Crystal & Space group & Case & Theory & Remark & Result & experimental value \\
\hline
Li2Ca3Br8 & Cmce, No. 64 & - & r2SCAN+rVV10 & - & energy separation ΔE to the next valence band 0.00 eV & - \\
SrMnFeC2 & I-4m2, No. 119 & - & r2SCAN meta-GGA & - & unscreened Drude plasma energy 1.99 eV; lowest principal unscreened plasma frequency 1.30 eV; lowest plasmon energy ħω_pl 11.91 eV; percentage of solar radiation absorbed by an opaque slab 59 %; VLT (10 nm film) 38 %; hyperbolic bandwidth 0.00 eV & - \\
Li4Ti11O24 & P1 & - & r2SCAN meta-GGA & - & density 3.71 g/cm^3; decomposition energy (negative if stable) 38 meV per atom; crystal binding energy relative to isolated atoms 6.38 eV atom⁻¹ & - \\
Ba2Zn4AlSi3 & P-4m2, No. 115 & - & r2SCAN meta-GGA & - & small-sphere absorption in water over the 400–700 nm range 10 μm²/μm³; small-sphere absorption in water over the 700–1350 nm range 7.1 μm²/μm³ & - \\
MnFeGa & I4mm, No. 107 & point defect Ni_{Fe}, x_Ni = 11.1% & BEEF-vdW & doubtful & DOS within ~0.4 eV of EF 0.909 states/eV per atom; degree of spin polarisation around EF 14.87 %; total spin moment ms of the cell 4.777 μ_B; maximum site-projected spin moment 1.254 μ_B & - \\
Tl3BiPu2Se6 & C2/m, No. 12 & - & r2SCAN+rVV10 & - & cell volume per atom 29.8 Å^3/atom & - \\
NpCl3 & P63/m, No. 176 & - & r2SCAN+rVV10 & - & bulk modulus B0 41 GPa & - \\
CdGa4Sb4Se & R3m, No. 160 & - & r2SCAN+rVV10 & - & cell volume per atom 28.4 Å^3/atom & - \\
BaTaBiO6 & P312, No. 149 & - & r2SCAN0+SOC & - & cell volume per atom 16.3 Å^3/atom & - \\
TaNb2O6 & P42/mnm & neutral O vacancy, site 8j at 0.3 0.3 0.34, O-rich & r2SCAN meta-GGA & - & formation energy of the unrelaxed defect 6.33 eV; change in net magnetisation 0.0 μ_B & - \\
Li2Mg6Al & Fmmm, No. 69 & - & r2SCAN meta-GGA & - & computed band-gap energy 0.00 eV & - \\
K2Al2S3Te & C2 & on the lattice of Ag2Al2S3Te & DFT (PBEsol) & - & computed band-gap energy 2.19 eV & - \\
HfTi2Ga2 & P4/mbm, No. 127 & - & r2SCAN meta-GGA & - & gallium 4p occupation number per atom 2.5; occupied Ga 4p band center relative to the Fermi level -2.64 eV & - \\
AuSe6Cl2 & P-1, No. 2 & - & r2SCAN+rVV10 shifted to the HSE06 gap & - & computed optical absorption onset relative to Eg 0.10 eV; absorption threshold for vertical transitions at α = 10 μm⁻¹ 1.15 eV; linear absorption coefficient (direct transitions, 589 nm) 16 per μm; maximum theoretical PV efficiency for a 0.5-micrometer-thick absorber (direct absorption only) 23.0 % & - \\
AgTeSeBr & P21/c, No. 14 & - & r2SCAN+rVV10 & - & computed minimum vertical gap between the valence and conduction bands 1.37 eV; computed Eg^SOC 1.30 eV & - \\
La3HfP5 & P63/mcm, No. 193 & - & r2SCAN meta-GGA & - & PDOS(EF) of lanthanum 5d orbitals per eV per atom of La 0.066; PDOS(EF) of lanthanum 4f orbitals per eV per atom of La 0.048; PDOS(EF) of hafnium 5d orbitals per eV per atom of Hf 0.18; PDOS(EF) of phosphorus 3p orbitals per eV per atom of P 0.30 & - \\
C12H24N2Te2 & P-1, No. 2 & - & MS-PBEl & - & computed band-gap energy 1.15 eV & - \\
C12H8Ag2N8O6 & C2/c, No. 15 & - & r2SCAN+rVV10 & - & distance to the convex hull 487 meV per atom; crystal binding energy relative to isolated atoms 4.83 eV atom⁻¹; density 2.60 g/cm^3 & - \\
SrZn & Cmcm, No. 63 & - & r2SCAN meta-GGA & - & principal EFG component Vzz at the Sr site -2.15 ×10²¹ V/m²; asymmetry parameter of the electric field gradient at Sr 0.85; absolute value of eQV_zz/h at the strontium nucleus 15.9 MHz; highest ν_NQR(Sr) 2.49 MHz; principal EFG component Vzz at the Zn site -4.41 ×10²¹ V/m²; asymmetry parameter of the electric field gradient at Zn 0.39 & - \\
NiCu4Au3 & I4/mmm & - & r2SCAN meta-GGA & - & interband ε2 at 0.5 eV 26; interband ε2 at 0.75 eV 42; interband ε2 at 1 eV 46; interband ε2 at 1.25 eV 36; interband ε2 at 1.5 eV 22; interband ε2 at 2 eV 14 & - \\
CaTl on amorphous HfO2 & - & - & r2SCAN with HSE06 band edges & a learned potential made the glass; doubtful & ΦBp 4.593 eV & - \\
SrZr(BO3)2 & R-3, No. 148 & - & DD-RSH-CAM with spin-orbit coupling & - & computed band-gap energy 8.66 eV & - \\
Al7BN8 & Cm, No. 8 & point defect P_{i}, at the chemical potential limit most favorable to the defect & r2SCAN with HSE06 band edges & - & formation energy ΔEf with the Fermi level at the center of the bandgap 4.27 eV & - \\
KAc2(IO6)(O2) & P2/m & - & r2SCAN with spin–orbit coupling & - & Eg (r2SCAN+SOC) 2.61 eV & - \\
NdZnSbO & P4/nmm & at 300 K & r2SCAN meta-GGA & - & heat-carrier mean free path (median) 12 nm; median vg of heat-carrying phonons 2.0 km s⁻¹; median τ of heat-carrying phonons 6.9 ps & - \\
Ba4Ti11O26 & P1, No. 1 & - & HSE06 hybrid DFT & - & computed Eg^SOC 4.20 eV & - \\
InAsO3 & R3m, No. 160 & - & r2SCAN meta-GGA & - & distance to the convex hull 39 meV per atom; crystal binding energy relative to isolated atoms 4.28 eV atom⁻¹; density 5.07 g/cm^3 & - \\
Nb4W3Mn & P4/mmm & - & r2SCAN meta-GGA & - & computed band-gap energy 0.00 eV & - \\
NbWS2Te2 & - & neutral S-on-Te antisite (next to 2 Nb and 1 W) in a sheet, 36-atom cell, from the pure elements & DFT (PBEsol) & - & formation energy -1.12 eV & - \\
MnBr2 & P-3m1 & - & BLYP & it relaxed far from the starting structure & spin magnetic moment of Mn 4.42 μ_B & ordered moment = 5 μB (trigonal, for Mn, 1.35 K) \\
Nb2Si & I4/mcm, No. 140 & - & PBEsol+DMFT & - & maximum PM-phase persistent d-shell moment 0.102 μ_B; largest unscreened (instantaneous) d-shell local moment 1.734 μ_B; quasiparticle mass enhancement 1.103 & - \\
BaTm2ZnO5 & Pnma & - & r2SCAN meta-GGA & - & minimum zinc–oxygen bond distance d_min 1.97 Å; minimum thulium–oxygen bond distance d_min 2.25 Å; minimum barium–oxygen bond distance d_min 2.70 Å & - \\